Calculated properties

r²SCAN with HSE06 band edges gives Mg on Y's site in Y2Mo4O15 [P21/c] (in the growth that favours it most) a formation energy at the VBM for charge state +1 of 1.78 eV, a formation energy at the VBM for charge state 0 of 2.54 eV and a formation energy at the VBM for charge state -1 of 3.93 eV.

r2SCAN meta-GGA gives monoclinic NiCr2S4 [C2/m] a stiffness matrix element C44 of 70.8 GPa, a stiffness matrix element C55 of 59.1 GPa, a stiffness matrix element C66 of 38.9 GPa, a stiffness matrix element C15 of -4.9 GPa, a stiffness matrix element C25 of 15.7 GPa and a stiffness matrix element C35 of 7.8 GPa.

r²SCAN+rVV10 predicts that tetragonal SnF4 [I4/mmm] (remark: without LO-TO splitting) has a highest phonon wavenumber at q = 0 (without LO–TO splitting) of 676 1/cm.

r2SCAN meta-GGA gives monoclinic Fe2Ni8In [C2/m] a magnetic polarization J of 0.97 T and a spin polarisation P(EF) of -51 %.

r²SCAN with HSE06 band edges gives Sm on La's site in tetragonal LaOF [P4/nmm] a full width at half maximum of the emission band at 300 K for hole capture at charge -1 of 0.57 eV.

r2SCAN meta-GGA gives the (101) surface of Ce3B2N4 [Immm] a work function of 2.45 eV.

BLYP predicts that zinc-blende InAs [F-43m] has a ΔHf of -0.28 eV/atom. As measured, InAs (F-43m) has a formation enthalpy of -58.6 kJ/mol (298 K).

r2SCAN meta-GGA gives orthorhombic CrTi2N3 [Immm] a bulk modulus B of 275 GPa.

r²SCAN+rVV10 predicts that cubic ZnS(110) grown on CuAlSe2(110) has a work of separation of 1.24 J/m^2, a distance between the closest film and substrate atoms of 2.25 angstrom and an interface dipole potential step of -0.27 eV.

r2SCAN meta-GGA gives rhombohedral K2NaPu3O12 [R-3m] a 300 K effective density of valence-band states NV of 9.8e+19 cm^-3, a VB1–VB2 splitting in the spin channel of the VBM of 0.16 eV and an energy distance to the opposite-spin VBM of 0.08 eV.

strained cells' levels (r²SCAN, without spin-orbit coupling) gives Cd2ZnTe2S [Cmc21] a deformation potential constant E1 for electrons of 5.7 eV.

r²SCAN shifted to the HSE06 gap gives monoclinic K2W3O9(TeO3) [P21/c] a long-wavelength refractive index of 2.06, a high-frequency dielectric constant of 4.22, an index of refraction at 589 nm of 2.12, a long-wavelength birefringence of 0.030, a birefringence (λ = 589 nm) of 0.029 and an Abbe value of 21.

r²SCAN with spin–orbit coupling predicts that tetragonal Sr8Sb4OF2 [I4/mmm] has a valence-band spin splitting of 0.00 meV, a valence-band spin-splitting coefficient α of 0.00 eV Å, a conduction-band spin splitting of 0.00 meV and a spin-splitting parameter α of the conduction band of 0.00 eV Å.

r2SCAN meta-GGA predicts that orthorhombic YNiSn3 [Pbcm] has a ⟨q_Bader⟩(Y) of 1.57 e, a ⟨q_Bader⟩(Ni) of -0.53 e and a ⟨q_Bader⟩(Sn) of -0.35 e.

HSE06+BSE gives an isolated sheet of trigonal GeTe [P3m1] (1L nanosheet) an Eb^exc of the direct-exciton ground state of 0.578 eV and an energy of the lowest optically active exciton of 2.047 eV.

r2SCAN meta-GGA predicts that the (10-14) surface of CePaC2 [R-3m] (remark: on (10−14)) has a ΔE‡_diss from N2(g) (r²SCAN) of 0.00 eV.